First-principles data

Within r2SCAN+rVV10 with HSE06 band edges, F at the Se position (F_Se) in rhombohedral ordered MgTe0.25Se0.75 (space group R3m) (3a site (0, 0, 0.81), most favorable growth conditions for the defect) is found to have an energy of defect formation with the Fermi level at the gap centre of 1.47 eV.
Within r2SCAN with HSE06 band edges, the Li vacancy (V_Li) in orthorhombic trilithium hexafluoroaluminate (4a site (0.13, 0.65, 0.49), most favorable growth conditions for the defect) (remark: further charges may be stable) is found to have an energy of defect formation with the Fermi level at the gap centre of -1.63 eV.
Within r2SCAN with HSE06 band edges, P at the Si position (P_Si) in clinopyroxene calcium magnesium disilicate (growth conditions giving the lowest defect formation energy) (remark: further charges may be stable) is found to have an energy of defect formation with the Fermi level at the gap centre of 0.42 eV.
N on S's site in Cs3Pr2PmS6 (space group C2/m) (site 8j at 0.23 0.34 0.69, in the growth that favours it most) was studied in r2SCAN+rVV10 with HSE06 band edges (remark: further charges may be stable), where its energy of defect formation with the Fermi level at the gap centre equals 1.72 eV.
Within r2SCAN+rVV10 with HSE06 band edges, an In antisite on the Mg site (In_Mg) in tetragonal MgIn2SnAs4 (space group I-42m) (growth conditions giving the lowest defect formation energy) is found to have an energy of defect formation with the Fermi level at the gap centre of -0.19 eV.
A substitutional As impurity (As_Se) in t-elemental selenium (growth conditions giving the lowest defect formation energy) was studied in r2SCAN+rVV10 with HSE06 band edges, where its energy of defect formation with the Fermi level at the gap centre equals 0.61 eV.
Within r2SCAN with HSE06 band edges, F at the Se position (F_Se) in rhombohedral silver bismuth diselenide (space group R-3m) (growth conditions giving the lowest defect formation energy) is found to have an energy of defect formation with the Fermi level at the gap centre of 0.90 eV.
The O vacancy (V_O) in rhombohedral Li8PbO6 (octalithium plumbate) (space group R-3) (growth conditions giving the lowest defect formation energy) was studied in r2SCAN with HSE06 band edges (remark: further charges may be stable), where its energy of defect formation with the Fermi level at the gap centre equals 2.18 eV.